Computed values

We ran DFT-r2SCAN on Ni4Zn5Ga (C2/m) and found that its energy above the hull (EAH) is 59 meV atom⁻¹, its cohesive energy per atom is 3.09 eV per atom, its density of states at the Fermi energy is 0.41 per eV per atom, its band-structure Sommerfeld coefficient γ_band is 9.6 mJ/(mol K²) and its mass density is 8.05 g cm⁻³.

We ran DFT-r2SCAN on InCu3Sr4 (Pmm2) and found that its energy above the hull (EAH) is 82 meV atom⁻¹, its cohesive energy per atom is 2.78 eV per atom, its density of states at the Fermi energy is 0.71 per eV per atom, its band-structure Sommerfeld coefficient γ_band is 13.44 mJ/(mol K²) and its mass density is 4.48 g cm⁻³.

We ran PBEsol+DMFT on PdLaGe2 (Cmcm) and found that its γ is 3.776 mJ/(mol K²).

Measurements on CePO4 (monoclinic, P21/c) find a standard entropy of 115 J/(mol K). We ran r²SCAN+U on hexagonal cerium orthophosphate (CePO4) and found that its 50 K vibrational entropy is 9.0 J/(mol K), its 100 K vibrational entropy is 32.4 J/(mol K), its 200 K vibrational entropy is 77.4 J/(mol K), its 298 K vibrational entropy is 114.0 J/(mol K), its 600 K vibrational entropy is 196.2 J/(mol K) and its 1000 K vibrational entropy is 266.4 J/(mol K).